Calculated properties

| formula | symmetry | functional | ΔE(VB1–VB2) [eV] |
|---|---|---|---|
| monoclinic Ba2Ag2SeS2 | C2/m | r2SCAN+rVV10 | 0.01 |